Q: What does r2SCAN meta-GGA give for BaAlSn (space group P-6m2)?
A: The volume is 32.6 Å³/atom.

Q: What does r²SCAN+U give for 2H-AgFeO2 (space group P63/mmc)?
A: The quadrupole coupling size (O) is 2.55 MHz and the highest NQR line (O) is 0.765 MHz.

Task: estimate the r2SCAN meta-GGA result for ScRh6GeP3 (space group P-6).
Answer: mean Bader charge (Sc) 1.71 e, mean Bader charge (Rh) -0.28 e, mean Bader charge (Ge) 0.37 e and mean Bader charge (P) -0.14 e

Task: estimate the r²SCAN+rVV10 result for the random-alloy phase of In0.375Ga0.625Se (space group P63/mmc, hexagonal).
Answer: formation energy -0.65 eV/atom

Q: What does optB86b-vdW give for cubic BaZrO3 (space group Pm-3m)?
A: The elastic constant C33 is 315 GPa, the elastic constant C44 is 86.6 GPa and the elastic constant C66 is 86.6 GPa.

Task: estimate the ωB97X result for monoclinic aluminum niobate (space group P2/c, monoclinic).
Answer: theoretical band gap 9.92 eV

Q: What does r2SCAN meta-GGA give for hexagonal AlCeNi (space group P-62m, hexagonal)?
A: The colour CIELAB (L*) is 77, the colour CIELAB (a*) is 1, the colour CIELAB (b*) is -4 and the colour CIELAB (C*) is 5.

Task: estimate the r2SCAN meta-GGA result for hexagonal BFe3GaMn3Si (space group P-6, hexagonal).
Answer: volume 11.6 Å³/atom

Q: What does HSE06 hybrid DFT give for MgNiSn (space group Pnma)?
A: The theoretical band gap is 0.00 eV.

Task: estimate the r2SCAN meta-GGA result for orthorhombic B3Nb10Si3 (space group Fmm2, orthorhombic).
Answer: reflectance (450 nm) 48 %, reflectance (550 nm) 51 %, reflectance (633 nm) 52 % and reflectance (650 nm) 53 %

Task: estimate the r2SCAN meta-GGA result for tetragonal Hf2La2O5Se2 (space group I4/mmm, tetragonal) (temp. 300 K).
Answer: median free path (heat carriers) 43 nm, median speed (heat carriers) 2.4 km/s and median lifetime (heat carriers) 16 ps

Task: estimate the DFT (PBEsol) result for rhombohedral CoFe5Ni (space group R3m, rhombohedral) (biaxially strained by +3% in the (10-10) plane) (remark: doubtful: the cells may be in different spin or electronic states, so their differences needn't come from the stated change).
Answer: net magnetic moment 0.89 μB/atom